First-principles data

[r²SCAN+U] Li₂CoSnO₄ (space group C2): energy above the ground-state hull = 13 meV per atom, mass density = 5.46 g/cm³, ΔH_f (incl. SOC) = -1.894 eV atom⁻¹
[r2SCAN] Yb2Si2O7 (space group C2/m): maximum spin moment within an atomic sphere = 0.95 μB
[r²SCAN+rVV10 shifted to the HSE06 gap] Fr₂Cd₂Te₃ (space group C2/m): n (E ∥ b, λ = 589 nm) = 2.56, refractive index n for 589 nm light polarised at 24° to the c axis = 2.66, real part of the refractive index at 589 nm with the electric field 64° off the a axis = 2.90
[r²SCAN+rVV10] LiTl₂AgTe₂ (space group Ibam): energy above the ground-state hull = 21 meV per atom, crystal binding energy relative to isolated atoms = 2.90 eV atom⁻¹, mass density = 7.57 g/cm³, ΔH_f (incl. SOC) = -0.439 eV atom⁻¹
[DD-RSH-CAM] ordered Ba₀.₇₅Sr₀.₂₅O (space group Cmmm): calculated energy gap = 4.59 eV
[r2SCAN] Sc₂Ag₃Ga₂ (space group Cmmm) (remark: metallic, and in good metals electrons carry most of the heat): bulk modulus divided by modulus of rigidity = 2.31, longitudinal speed of sound = 4.36 km/s, shear-wave speed c_s = 2.29 km/s, mean sound velocity v_m = 2.56 km/s, Θ_D = 290 K, minimum lattice thermal conductivity = 0.72 W m⁻¹ K⁻¹
[r2SCAN] ZnHf(SO₄)₃ (space group R3c): mean Bader basin volume V_Bader of Zn = 8.3 Å3, mean Bader basin volume V_Bader of Hf = 10.0 Å3, mean Bader basin volume V_Bader of S = 3.5 Å3, mean Bader basin volume V_Bader of O = 16.2 Å3
[r2SCAN] (101̄0) BiTiSbO₆ surface (space group P3̄1c), terminated by half a layer of Bi₂O₄, with TiSb beneath, from the bulk band edges: surface ionization energy = 5.88 eV
[r²SCAN with HSE06 band edges] PtS (space group P42/m), F on S's site, in the growth that favours it most: E_form at the VBM (q = +1) = 0.45 eV, E_form at the VBM (q = 0) = 1.66 eV
[r²SCAN + SOC] LaInS₃ (space group Pnma) (remark: The undoped crystal's own electrons and holes change the coefficient by 10 μV/K or more up to 10¹⁸ per cm³ at 900 K, and the second set's often at heavier doping and lower temperature too. Those values hang on the gap, and on giving electrons and holes the same relaxation time. r2SCAN usually makes a gap too narrow. HSE06 gives these bands a gap of 1.79 eV): intrinsic σ/τ at 900 K = 0.0034 ×10¹⁸ per Ω m s
[r²SCAN+U] LiMn₃(HSeO₃)₆(SeO₃)₂ (space group R3̄): shear modulus of elasticity = 23.7 GPa, Young's modulus = 58.7 GPa, ν = 0.24, mass density = 3.70 g/cm³, bulk modulus = 36.9 GPa, universal anisotropy index A^U = 0.56
[r2SCAN] RuAl₀.₇₃₃Ga₀.₂₆₇ (space group Pm3̄m), configurationally random alloy: ΔH_mix = -4.9 meV per atom, enthalpic interaction parameter = -0.050 eV per shared site, mass density = 8.70 g/cm³, relative volume deviation from Vegard's law = 0.0 %
[HSE06] ordered K₀.₅Li₀.₅Se₃At (space group R3): calculated energy gap = 1.71 eV
[r2SCAN] Pt₆CuSn (space group Fm3̄m) (remark: metallic, and in good metals electrons carry most of the heat): bulk modulus divided by modulus of rigidity = 3.46, longitudinal speed of sound = 4.20 km/s, shear-wave speed c_s = 1.92 km/s, mean sound velocity v_m = 2.16 km/s, Θ_D = 258 K, minimum lattice thermal conductivity = 0.72 W m⁻¹ K⁻¹
[r²SCAN+rVV10] Er₄Sb₃ (space group I4̄3d): electron occupation of the 5d subshell per erbium atom = 2.2, occupied Er 5d band center relative to the Fermi level = -2.53 eV, electron occupation of the 5s subshell per antimony atom = 1.5, occupied Sb 5s band center relative to the Fermi level = -10.02 eV, electron occupation of the 5p subshell per antimony atom = 3.7, occupied Sb 5p band center relative to the Fermi level = -3.24 eV
[r²SCAN+rVV10 with HSE06 band edges] Ag₃NbS₄ (space group P4̄3m), H at an interstitial site: (1+/0) donor level above the valence band = 1.27 eV, (1+/0) donor level below the conduction band = 1.29 eV, (0/1-) acceptor level above the valence band = 1.71 eV, (0/1-) acceptor level below the conduction band = 0.85 eV
[r2SCAN] Fe5Ir (space group Cmmm), (110) surface, ending in Fe over Fe, Fe and Ir and, on the other side, ending in Fe over Fe and Ir: surface energy averaged over both terminations = 2.59 J/m2, mean direction-averaged surface stress (tensile positive) = 0.6 N/m
[r2SCAN] La₃Pd₄Sb₄ (space group Immm): DOS(E_F) (with SOC) = 0.37 per eV per atom
[r²SCAN+rVV10 shifted to the HSE06 gap] Cs₆SI₂Br₂ (space group C2/m): zero-frequency electronic refractive index = 1.66, high-frequency relative permittivity = 2.74, refractive index at 589 nm = 1.71, long-wavelength birefringence = 0.020, birefringence at a wavelength of 589 nm = 0.038, E_onset (direct absorption, α = 1/μm) = 2.75 eV
[r²SCAN+rVV10 with HSE06 band edges] β-gallia-type Al₂O₃(100)/CuPd(110) interface: Schottky barrier Φ_n = 2.98 eV
[BLYP] Ti₂TaZrN₄ (space group I4/mmm): DOS within ~0.2 eV of E_F = 0.475 states/eV per atom
[r2SCAN] SrB₄O₇ (space group Pmn2₁): electron occupation of the 2p subshell per boron atom = 1.1, B 2p-band center vs. VBM (occupied states) = -5.84 eV, electron occupation of the 2p subshell per oxygen atom = 4.9, O 2p-band center vs. VBM (occupied states) = -3.35 eV
[r²SCAN with HSE06 band edges] B6As (space group R-3m), As vacancy: luminescence band width at 300 K for capture of an electron by the defect with charge +1 = 0.30 eV
[r²SCAN+rVV10] C₁₀H₈Br₄Cu₂S₈ (space group P2₁/c): reflectance at 450 nm = 17 %, reflectance at 550 nm = 14 %, reflectance at 633 nm = 11 %, reflectance at 650 nm = 10 %
[HSE06] V₃In (space group Pm3̄n): minimum optical phonon frequency ω_min at the Γ point (imaginary modes negative) = 61.48 cm⁻¹
[r²SCAN-L] ordered Rb₀.₅K₀.₅HCl₂ (space group I422) (remark: doubtful): direction-averaged hole mass m_h (harmonic mean) = 1.548 m0
[r²SCAN+U] ZnFeGaO₄ (space group Imma): average frequency weighted by the Zn partial VDOS = 187 cm⁻¹, average frequency weighted by the Fe partial VDOS = 257 cm⁻¹, average frequency weighted by the Ga partial VDOS = 232 cm⁻¹, average frequency weighted by the O partial VDOS = 461 cm⁻¹
[r2SCAN] SrRh₂P₂ (space group I4/mmm): ε_1 at 633 nm = 2.1, absorptive part ε_2 of the complex permittivity for 633 nm light = 11
[r²SCAN+rVV10] Na₃La₅Cl₁₈ (space group P6̄): calculated minimum vertical gap between the valence and conduction bands = 4.39 eV
[r²SCAN shifted to the HSE06 gap] infinite-layer CaCuO₂: zero-frequency electronic refractive index = 2.46, high-frequency relative permittivity = 6.07, refractive index at 589 nm = 2.75, long-wavelength birefringence = 0.755, birefringence at a wavelength of 589 nm = 1.081, E_onset (direct absorption, α = 1/μm) = 3.23 eV
[r²SCAN + SOC] Li2CaCeCl8 (space group P-1): VB spin splitting = 0.00 meV, VB spin-splitting coefficient α = 0.00 eV Å, conduction band spin-splitting energy = 0.00 meV, spin-splitting coefficient α_CB = 0.00 eV Å
[r2SCAN] Sc₃ZrSi₈ (space group Pmm2) (remark: metallic, and in good metals electrons carry most of the heat): bulk modulus divided by modulus of rigidity = 1.24, longitudinal speed of sound = 7.50 km/s, shear-wave speed c_s = 4.68 km/s, mean sound velocity v_m = 5.15 km/s, Θ_D = 599 K, minimum lattice thermal conductivity = 1.4 W m⁻¹ K⁻¹